Ba2PbF8 (Cm)
functional: r2SCAN + spin-orbit coupling
energy separation of the spin-split valence bands: 0.00 meV
spin splitting of the conduction band: 0.00 meV